Calculated properties

crystal	functional	remark	result
cubic MgS(100)/trigonal SrSb2O6(10-12) interface	r2SCAN+rVV10 with HSE06 band edges	-	valence offset (film less substrate) 2.33 eV; conduction offset (film less substrate) 1.31 eV
rhombohedral RbTbS2(0001)/rhombohedral Al2O3(0001) interface	r2SCAN+rVV10 with HSE06 band edges	4f levels left out	valence offset (film less substrate) 2.61 eV; conduction offset (film less substrate) -2.46 eV
cubic SrTiO3(100)/monoclinic As2Te3(100) interface	r2SCAN+rVV10 with HSE06 band edges	-	valence offset (film less substrate) -1.73 eV; conduction offset (film less substrate) 0.94 eV
tetragonal KInTe2(110)/rhombohedral BaSiF6(11-20) interface	r2SCAN+rVV10 with HSE06 band edges	-	valence offset (film less substrate) 6.12 eV; conduction offset (film less substrate) -2.58 eV
tetragonal CaO2(001)/polar orthorhombic ZrO2(100) interface	r2SCAN+rVV10 with HSE06 band edges	-	valence offset (film less substrate) 0.77 eV
monoclinic SrNb2O6(010)/cubic AlAs(110) interface	r2SCAN+rVV10 with HSE06 band edges	-	valence offset (film less substrate) -2.65 eV; conduction offset (film less substrate) -0.116 eV
cubic Ge(100)/monoclinic As2Te3(100) interface	r2SCAN+rVV10 with HSE06 band edges	-	valence offset (film less substrate) 0.49 eV; conduction offset (film less substrate) 0.49 eV
rhombohedral AgScO2(01-12)/cubic BaSnO3(100) interface	r2SCAN+rVV10 with HSE06 band edges	-	valence offset (film less substrate) 1.10 eV; conduction offset (film less substrate) 2.04 eV
defect chalcopyrite ZnAl2Te4(100)/tetragonal GeO2(110) interface	r2SCAN+rVV10 with HSE06 band edges	-	valence offset (film less substrate) 2.91 eV; conduction offset (film less substrate) 1.35 eV
cubic GaAs(110)/tetragonal Ga2AsP(112) [zincblende (110)] interface, coincidence cell 2	r2SCAN+rVV10	not checked against measurements	valence offset (film less substrate) 0.19 eV; conduction offset (film less substrate) -0.27 eV
P-4m2 Ga2AsP(100) [zincblende (110)] on P-3m1 SrMg2As2(0001)	r2SCAN+rVV10 with HSE06 band edges	-	valence offset (film less substrate) 0.262 eV; conduction offset (film less substrate) 0.164 eV
orthorhombic YF3(010)/hexagonal BN(0001) interface	r2SCAN+rVV10 with HSE06 band edges	-	valence offset (film less substrate) -4.12 eV; conduction offset (film less substrate) 0.680 eV
monoclinic La2SiO5(100)/orthorhombic Si2CN4(100) interface	r2SCAN+rVV10 with HSE06 band edges	-	valence offset (film less substrate) 0.06 eV; conduction offset (film less substrate) 0.54 eV
I41/amd LuVO4(100) on R-3m RbDyO2(0001)	r2SCAN+rVV10 with HSE06 band edges	4f levels left out	valence offset (film less substrate) -3.37 eV; conduction offset (film less substrate) -3.98 eV
tetragonal CuGaS2(110)/spinel MgSc2S4(110) interface	r2SCAN+rVV10 with HSE06 band edges	-	valence offset (film less substrate) 1.18 eV; conduction offset (film less substrate) 0.759 eV
tetragonal ZnSnAs2(110)/tetragonal AlInAs2(112) [zincblende (110)] interface, coincidence cell 2	r2SCAN+rVV10 with dielectric-dependent hybrid r2SCAN band edges	not checked against measurements	valence offset (film less substrate) 0.35 eV; conduction offset (film less substrate) -0.62 eV
trigonal La2O2Se(0001)/tetragonal Ga2Te5(100) interface	r2SCAN+rVV10 with HSE06 band edges	-	valence offset (film less substrate) 0.96 eV; conduction offset (film less substrate) 2.73 eV
cubic RbAu(110)/tetragonal InGaSb2(100) [zincblende (110)] interface	r2SCAN+rVV10 with HSE06 band edges	-	valence offset (film less substrate) -0.36 eV; conduction offset (film less substrate) -0.30 eV
P21/m HfS3(001) on P42/mnm TiO2(110)	r2SCAN+rVV10 with HSE06 band edges	-	valence offset (film less substrate) 1.49 eV; conduction offset (film less substrate) 0.05 eV
cubic InAs(110)/B1 MgO(100) interface	r2SCAN+rVV10 with HSE06 band edges	-	valence offset (film less substrate) 1.42 eV; conduction offset (film less substrate) -4.99 eV
rhombohedral KTbS2(10-14)/wurtzite-derived Mg2PN3(100) interface	r2SCAN+rVV10 with HSE06 band edges	4f levels left out	valence offset (film less substrate) -0.46 eV; conduction offset (film less substrate) -2.47 eV
B1 MgO(100)/cubic CdTe(100) interface	r2SCAN+rVV10 with HSE06 band edges	-	valence offset (film less substrate) -2.10 eV; conduction offset (film less substrate) 3.30 eV
Pca21 ZrO2(110) on Fm-3m Cs2PtCl6(110), fit 2	r2SCAN+rVV10 with HSE06 band edges	-	valence offset (film less substrate) 0.780 eV; conduction offset (film less substrate) 3.13 eV
tetragonal Cu2ZnGeSe4(101)/4H-CdBr2(0001) [4H polytype] interface	r2SCAN+rVV10 with HSE06 band edges	-	valence offset (film less substrate) 2.04 eV; conduction offset (film less substrate) -1.06 eV